cubic SrMgIn2 (Fm-3m, no. 225) by sX-LDA → unit cell volume (16 atoms) 427.2 Å³
NaAgZnSiTe4 (I-4) by PBEsol → unit cell volume 489.3 Å³, number of atoms in the cell 16, volume per atom 30.58 Å³
tetragonal Zr4NiRu (I422, no. 97) by r2SCAN → unit cell volume (12 atoms) 231.8 Å³
monoclinic (H3O)2LiTiF6 (C2/m, no. 12) by r2SCAN+U+rVV10 → unit cell volume (Z = 2) 296.0 Å³
monoclinic Ba2Cu2HfSe4S (Cm, no. 8) by r2SCAN → unit cell volume (Z = 2) 492.3 Å³
rhombohedral Pb4SnSe4Te (R-3m, no. 166) by PBEsol → unit cell volume (hexagonal axes, 30 atoms) 868.0 Å³, volume per atom 28.93 Å³
Ti4SbN2S (P-6m2) by optB88-vdW → unit cell volume (Z = 1) 107.6 Å³
Li2NbAsO6 (R-3) by PBE → unit cell volume (hexagonal axes) 296.1 Å³, number of atoms in the cell 30
B19 WIr by LDA → unit cell volume (4 atoms) 58.40 Å³, volume per atom 14.60 Å³
Zr2Ti2C3 (R-3m) by r2SCAN → unit cell volume (hexagonal axes, Z = 3) 280.3 Å³
triclinic Pb5GeO8 (P-1, no. 2) by rev-vdW-DF2 → unit cell volume 228.9 Å³, number of atoms in the cell 14
monoclinic In6Se5S (Cm, no. 8) by r2SCAN+D3(BJ) → unit cell volume (Z = 2) 697.4 Å³